{"formula": "ScReIr6", "sg": "#225", "case": "dilute-limit Cu incorporation", "xc": "r2SCAN meta-GGA", "enthalpy of solution of Cu [eV]": -0.06, "Cu solution enthalpy at saturation [eV]": -0.06, "Cu impurity relaxation volume Ω_rel [Å^3]": -1.1, "change in heat of solution ΔH_sol on going from the elemental reference to saturation [eV]": 0.00}
{"formula": "Nb4Al4Si2C9", "sg": "P-3m1", "case": "dilute Cu solute", "xc": "r2SCAN meta-GGA", "enthalpy of solution of Cu [eV]": 2.08, "Cu solution enthalpy at saturation [eV]": 2.24, "Cu impurity relaxation volume Ω_rel [Å^3]": -0.6, "change in heat of solution ΔH_sol on going from the elemental reference to saturation [eV]": 0.16}
{"formula": "ReOs2", "sg": "#63", "case": "dilute-limit Cu incorporation", "xc": "r2SCAN meta-GGA", "enthalpy of solution of Cu [eV]": 0.97, "Cu solution enthalpy at saturation [eV]": 0.97, "Cu impurity relaxation volume Ω_rel [Å^3]": -1.7, "change in heat of solution ΔH_sol on going from the elemental reference to saturation [eV]": 0.00}
{"formula": "TiTa5C2N", "sg": "Cm", "case": "dilute Cu solute", "xc": "r2SCAN meta-GGA", "enthalpy of solution of Cu [eV]": 2.60, "Cu solution enthalpy at saturation [eV]": 2.75, "Cu impurity relaxation volume Ω_rel [Å^3]": -0.8, "change in heat of solution ΔH_sol on going from the elemental reference to saturation [eV]": 0.15}